Computed values

Crystal & Symmetry & Case & observed & Method & Remark & Result \\
\hline
Al2Os2LuB & P4/mmm, no. 123 & - & - & r²SCAN & - & E_form -0.52 eV/atom \\
AuLa5Se4(011) slab & Immm, no. 71 & top layer Au, then La & - & r²SCAN+rVV10 & - & workfunction 2.92 eV \\
NbS (niobium(II) sulfide) & Pm-3m, no. 221 & - & - & PBEsol+DMFT & - & long-time d-shell moment in the paramagnet (maximum over sites) 0.137 Bohr magnetons; maximum equal-time d-shell moment 1.739 Bohr magnetons; mass enhancement factor 1.174 \\
LaIr5P2 & Immm & 193Ir Mössbauer spectrum & - & r²SCAN & - & mean isomer shift δ with respect to metallic iridium -0.42 mm/s \\
Sn3Np & Pm-3m, no. 221 & - & - & r²SCAN & - & lowest plasmon energy 14.11 eV; −ε_1/ε_2 at 633 nm 0.57; percentage of solar radiation absorbed by an opaque slab 28 %; luminous transmittance T_lum for a 10 nm thin film 17 %; average interband contribution to Im(ε) in the 800–2500 nm range 58 \\
Na2TeO4 (sodium tellurate(VI)) & I4/mmm, no. 139 & - & Na2TeO4 (phase not stated): formation enthalpy -313 kcal/mol (298 K) & r²SCAN & - & E_form -1.47 eV/atom \\
Bi2CaO4 & C2/m, no. 12 & point defect Mn_Ca, Δμ at the growth limit of lowest defect ΔH_f & - & r²SCAN with HSE06 band edges & further charges may be stable & ΔE_f(q = +2) with the Fermi energy at the VBM -3.13 eV \\
Pt5Sc6Ge & P2/m, no. 10 & - & - & r²SCAN & metallic, and in good metals electrons carry most of the heat & B/G 4.03; longitudinal wave speed c_L 4.19 km s⁻¹; speed of sound (transverse waves) 1.81 km s⁻¹; average sound velocity 2.05 km s⁻¹; Debye temperature (Θ_D) 233 K; lower limit of lattice thermal conductivity 0.64 W m-1 K-1 \\
CdHgZn2Te4 & Cm & +2% uniaxial strain along [100], other dimensions held & - & PET-OMat-S (machine-learned potential) & - & lowest optical-branch frequency at the BZ center (negative for an imaginary mode) 26.33 cm^-1 \\
ordered ZnSe0.75S0.25 & P-43m, no. 215 & electrons in the conduction band & - & HSE06+SOC & - & maximum S²σ/τ at room temperature 1.6 ×10¹⁰ W/(m K² s); maximum S²σ/τ at 600 K 4.3 ×10¹⁰ W/(m K² s); maximum S²σ/τ at 900 K 7.7 ×10¹⁰ W/(m K² s) \\
Cu2Pt2Y & I4/mmm, no. 139 & - & - & r²SCAN & - & imaginary part of the interband dielectric function at 0.5 eV 47; imaginary part of the interband dielectric function at 0.75 eV 46; imaginary part of the interband dielectric function at 1 eV 25; imaginary part of the interband dielectric function at 1.25 eV 17; imaginary part of the interband dielectric function at 1.5 eV 18; imaginary part of the interband dielectric function at 2 eV 19 \\
Pd2CoMn3(203) slab & P4/mmm, no. 123 & - & - & r²SCAN & - & surface energy σ 1.87 J/m² \\
Ag2GeO3 (silver metagermanate) & P2_12_12_1, no. 19 & point defect V_Ag, 4a site (0.02, 0.1, 0.27), in equilibrium with the host's decomposition products & - & r²SCAN with HSE06 band edges & - & ΔE_f(q = 0) with the Fermi energy at the VBM 1.58 eV; ΔE_f(q = -1) with the Fermi energy at the VBM 1.73 eV \\
WMnSr2O6 & P2_1/c, no. 14 & - & - & r²SCAN+U shifted to the HSE06 gap & - & long-wavelength index of refraction 2.11; ion-clamped dielectric constant 4.45; refractive index at 589 nm 2.19; birefringence in the long-wavelength limit 0.006; birefringence (λ = 589 nm) 0.006; Abbe no. 17 \\
Bi2S6O21 & P-1 & F on O's site, site 2i at 0.26 0.72 0.44, in the growth that favours it most & - & r²SCAN with HSE06 band edges & - & formation energy with the Fermi level at midgap 0.61 eV \\
KLuTe2 & R-3m & - & - & PBEsol & - & electron effective mass m* 0.42 mₑ \\
B3Al3As2Sb4 & P3m1, no. 156 & - & - & r²SCAN & - & bulk modulus 70 GPa \\
SnIn2O5 & Cmcm, no. 63 & point defect Sn_In, Δμ at the growth limit of lowest defect ΔH_f & - & r²SCAN with HSE06 band edges & - & formation energy with the Fermi level at midgap -1.50 eV \\
AlGa2ScN4 & Pmm2, no. 25 & - & - & PBEsol & - & low-frequency dielectric constant 11.0 \\
SnAl2Sr3Ge & Imm2, no. 44 & - & - & BEEF-vdW & doubtful: it includes the strain energy of another functional's geometry & E_form -0.49 eV/atom \\
a-Zr19.2La17O63.8 & - & - & - & r²SCAN+rVV10 & a learned potential made the glass & vibrational specific heat (harmonic, T = 100 K) 0.177 J/g·K; vibrational specific heat (harmonic, T = 150 K) 0.260 J/g·K; vibrational specific heat (harmonic, T = 200 K) 0.320 J/g·K; vibrational specific heat (harmonic, T = 250 K) 0.362 J/g·K; vibrational specific heat (harmonic, T = 300 K) 0.391 J/g·K; vibrational specific heat (harmonic, T = 400 K) 0.426 J/g·K \\
6R-PbI2 & R-3m & - & - & r²SCAN+SOC & - & undoped electrical conductivity over relaxation time at 900 K 0.00011 ×10¹⁸ per Ω m s \\
ordered Hf0.75Zr0.25O2 & I-42m, no. 121 & neutral point defect V_O, 8i, frac. coords. 0.25 0.25 0.1, μ_O at the O-rich limit & - & r²SCAN & Another defect let the crystal relax to a form that is 22 meV per atom lower, so the crystal is unstable at 0 K, and these numbers are for the undistorted form & formation energy without structural relaxation 6.58 eV; total magnetic moment change ΔM 0.0 Bohr magnetons \\
weberite-type InMgAg2F7 & - & hole carriers & - & HSE06+SOC & The holes are so heavy that they may hop rather than move in bands, which the calculation assumes & S at carrier concentration 1e+18 cm⁻³ and T = 900 K 880 uV/K; S at carrier concentration 1e+19 cm⁻³ and T = 900 K 682 uV/K; S at carrier concentration 1e+20 cm⁻³ and T = 900 K 483 uV/K; S at carrier concentration 1e+21 cm⁻³ and T = 900 K 283 uV/K \\